- TaNbMoFe [F-43m]: DFT (r2SCAN) formation energy -0.04 eV/atom
- Ti<sub>2</sub>TaRu<sub>3</sub> [Cmmm, no. 65]: PET-MAD-S 1.6 (machine-learned potential) formation energy -0.71 eV/atom
- FeRuRh<sub>10</sub> [C2/m, no. 12]: hybrid DFT (HSE06) (remark: not the ground state; doubtful) formation energy -0.08 eV/atom
- SrPtP<sub>2</sub> [P2/m, no. 10]: DFT (r2SCAN) formation energy -1.03 eV/atom
- CsNaC2 [Pbcm]: DFT (r2SCAN) formation energy 0.12 eV/atom
- MnPt<sub>2</sub>Ni<sub>8</sub> [C2/m, no. 12]: DFT (PBEsol) formation energy -0.05 eV/atom
- Ni3Ir [Imm2]: DFT (r2SCAN) formation energy 0.04 eV/atom
- Rh<sub>4</sub>Sn<sub>3</sub>As [Pm, no. 6]: DFT (r2SCAN) formation energy -0.50 eV/atom